Computed values

When MgNi5P3 (Cmcm) is calculated with r2SCAN meta-GGA, the magnetic moment per atom is 0.0 μ_B/atom.
We ran DFT (PBE) on CaPt8Be4 (I4/mmm) and found that its magnetic moment per atom is 0.0 μ_B/atom.
When rocksalt calcium selenide (Fm-3m) is calculated with HSEsol, the magnetic moment per atom is 0.0 μ_B/atom.
We ran optB88-vdW+U on MgMnC2O6 (R-3) and found that its magnetic moment per atom is 0.5 μ_B/atom.
When Sr2Sb (I4/mmm) is calculated with r2SCAN meta-GGA, the magnetic moment per atom is 0.0 μ_B/atom.
We ran r2SCAN+rVV10 on AgSbBr4 (P2/c) and found that its magnetic moment per atom is 0.0 μ_B/atom.
We ran r2SCAN meta-GGA on Ca2Ag6Zn11 (R-3m) and found that its magnetic moment per atom is 0.0 μ_B/atom.
We ran r2SCAN meta-GGA on Al(HF2)F2 (Cccm) and found that its magnetic moment per atom is 0.0 μ_B/atom.
When Na2Ni2O3 (P2_1/c) is calculated with PBE+U, the magnetic moment per atom is 0.0 μ_B/atom.
When orthorhombic silver thiocyanate is calculated with r2SCAN meta-GGA, the magnetic moment per atom is 0.0 μ_B/atom.
We ran HSE06 hybrid DFT on lithium arsenide (Fm-3m) and found that its magnetic moment per atom is 0.0 μ_B/atom.
We ran r2SCAN+rVV10 on Rb3BP2 (P4_2/mnm) and found that its magnetic moment per atom is 0.0 μ_B/atom.